First-principles data

Fm-3m Al(110) on C2/c SrAl4O7(001) / r2SCAN+rVV10 / minimum interfacial distance 1.76 Å / interface dipole (ID) 0.23 eV